Formula  Symmetry  Method  Result
ZrAgGe2 (zirconium silver germanide)  #129  PET-OMAD-S (machine-learned potential)  unit cell volume 140.2 Å³; number of atoms in the cell 8
Pb3CdTe4 (lead cadmium telluride)  #47  AM05  unit cell volume (8 atoms) 256.8 Å³
MoOsIrPt  P2/m  DFT-LDA  volume of the unit cell (Z = 2) 113.6 Å³
YGeBi  #63  r2SCAN meta-GGA  cell volume V (12 atoms) 307.9 Å³; volume per atom 25.66 Å³